Computed values

* orthorhombic K2As3 (Fmmm): r2SCAN+rVV10 m*h,b 0.39 m_0, hole effective mass along the a axis 0.41 m_0, hole mass parallel to the c-axis 2.4 m_0